Calculated properties

Compound  Symmetry  System  Method  Electronic density of states near the Fermi level (within about 0.4 eV) [states/eV per atom]
Si7C3Ge4  P1  Sn substituting for Si (site 6 of 7), 1 in 14  HISS  0.019
monoclinic Mg3YCu8  Cm, No. 8  neutral copper monovacancy (site 2 of 4), 36-atom supercell  DFT-HSE06  0.384
rhombohedral SnSi7C3Ge5  R3m, No. 160  -  DFT-PBEsol  0.135
orthorhombic Ti5Ir6Cu  Immm, No. 71  with the lattice vectors of Ti5Co6Cu  BEEF-vdW  0.668